DFT results

r2SCAN+rVV10 run on trigonal AuSb4P5 in P-3m1 finished: ρ = 6.71 g/cm^3, energy above the lowest-energy combination of other phases = 256 meV atom⁻¹, cohesion energy = 3.05 eV/atom, DOS at the Fermi level = 0.36 per eV per atom
PET-OMat-S (machine-learned potential) run on Ru3ZnGa2 in P4/mmm finished: softest optical mode frequency at q = 0 (negative if unstable) = 103.1 cm^-1
r²SCAN run on orthorhombic NbVP in Pnma, isolated Cu solute atom (remark: it replaces P) finished: ΔH_sol at saturation = -0.40 eV, solute relaxation volume = 1.7 Å³ per solute atom
r²SCAN run on Li3VTe4 in P-43m finished: CBM effective mass = 1.92 mₑ
r²SCAN run on cubic Hf3N4 (remark: signs depend on the cell's orientation) finished: Pockels tensor component r41 (electronic part) = -0.22 pm/V
r²SCAN run on orthorhombic Ca2Pd2Sn in Immm finished: absorption cross section per particle volume (C_abs/V) for a small sphere immersed in water, 400 to 700 nm = 30 μm²/μm³, absorption cross section per particle volume (C_abs/V) for a small sphere immersed in water, 700 to 1350 nm = 5.2 μm²/μm³
r²SCAN run on trigonal Ta3Cr8In in P3m1 finished: real part of the dielectric function at 633 nm = 7.8, dielectric loss factor ε″ at 633 nm wavelength = 34
r²SCAN run on hexagonal SrNi2Al9 in P6/mmm finished: Sr 4d partial density of states at the Fermi level per eV per Sr atom = 0.42, Ni 3d partial density of states at the Fermi level per eV per Ni atom = 0.30, Al 3p partial density of states at the Fermi level per eV per Al atom = 0.16
r2SCAN+rVV10 run on NiMn2Se3 in P21/m finished: dNN(Ni–Se) = 2.36 angstrom, dNN(Mn–Se) = 2.45 angstrom
r2SCAN+rVV10 run on monoclinic RbSiH in P21/m finished: EFG tensor eigenvalue Vzz for Rb = 3.39 ×10²¹ V/m², EFG asymmetry parameter η at the Rb site = 0.53, magnitude of e²qQ/h at the Rb site = 10.9 MHz, position of the highest-frequency peak in the rubidium NQR spectrum = 5.72 MHz, EFG tensor eigenvalue Vzz for Si = -3.38 ×10²¹ V/m², EFG asymmetry parameter η at the Si site = 0.46
PBEsol, with the gap widened to HSE06's run on ZnBe3Te4 in P-43m, carriers: holes finished: high-frequency dielectric constant with the band gap corrected to the HSE06 value = 6.9, static dielectric constant with the band gap corrected to the HSE06 value = 8.5
r2SCAN+rVV10 run on C19H17N in P21 finished: C 2p orbital occupancy per atom = 2.9, VBM-referenced center of mass of the occupied C 2p partial DOS = -4.80 eV, H 1s orbital occupancy per atom = 0.7, VBM-referenced center of mass of the occupied H 1s partial DOS = -5.72 eV, N 2p orbital occupancy per atom = 3.6, VBM-referenced center of mass of the occupied N 2p partial DOS = -3.29 eV
r²SCAN run on cubic AgIr5S8 in F-43m finished: modulus of rigidity (G) = 30.2 GPa, E-modulus = 84.3 GPa, Poisson ratio (ν) = 0.39, ρ = 8.82 g/cm^3, K = 133 GPa, universal elastic anisotropy index = 0.06
r2SCAN+rVV10 run on orthorhombic C8H12S2 in Cmce finished: convex hull distance ΔE_hull = 143 meV atom⁻¹, cohesion energy = 4.39 eV/atom, ρ = 1.44 g/cm^3
HSE12 run on Ag4Al5 in P-1, (100) surface, 12.1 Å film (remark: doubtful: it includes the strain energy of another functional's geometry) finished: surface energy per unit area = 0.98 J/m2
r2SCAN+U+rVV10 run on monoclinic C4H14N2O10Te2V2 in P21/c finished: m*e (∥ layers) = 9.4 mₑ, electron DOS mass mde = 15 mₑ, effective DOS Nc (T = 300 K) = 1.5e+21 cm⁻³, energy separation to the next conduction band = 0.00 eV, effective mass of holes = 4.5 mₑ, in-plane hole effective mass m*h,∥ = 3.0 mₑ
r2SCAN+rVV10 run on TiW (100) [Fd-3m] [bcc (100)]/GaN (100) [F-43m], fit 2 (remark: this method failed a lab check: work of separation) finished: work of separation W_sep = 5.82 J/m2
r²SCAN run on ScMgAuSn in Pmmm finished: density of states at the Fermi level = 0.38 per eV per atom
r²SCAN run on B-Ta2O5 finished: percent expansion of the a axis for 1% volume expansion = 0.21, relative change in lattice constant b (%) for a volume expansion of 1% = 0.35, Δc/c (%) per 1% ΔV/V = 0.31
HSE06 run on alpha-quartz GeO2 in P3121, P on Ge's site (remark: the host may rearrange around P_Ge(-1)) finished: total spin moment for q = -1 = 0 μ_B
HSE06 run on Sr0.083Ca0.917Ta2O6 in Pnma, disordered solid solution finished: theoretical band gap = 5.13 eV
HSE06+D3(BJ) run on Hf2VS2Se3Te in Cm finished: near-Fermi-level density of states (DOS, window half-width ≈ 0.4 eV) = 0.224 states/eV per atom, spin polarization near the Fermi level = 33.70 %, largest on-site spin moment = 1.602 μ_B, ΔH_mix relative to Hf3S2Se3Te (Cm) and V3S2Se3Te (Cm) = 38.85 meV atom⁻¹
r²SCAN run on tetragonal Sc4CSb2 in I4/mmm finished: absorption cross section per particle volume (C_abs/V) for a small sphere immersed in water, 400 to 700 nm = 12 μm²/μm³, absorption cross section per particle volume (C_abs/V) for a small sphere immersed in water, 700 to 1350 nm = 10 μm²/μm³
r²SCAN run on tetragonal Zr4PdZn in P4/mmm finished: CIELAB lightness = 81, a* coordinate in CIELAB color space = 0.00, color parameter b* = -2, colour coordinate C* (CIELAB) = 2